Computed values

Calculations on Ni6Zn2Al in P-62m, #189 with r²SCAN yield a ρλ figure of merit along the worst transport axis of 13.2 ×10⁻¹⁶ Ω m².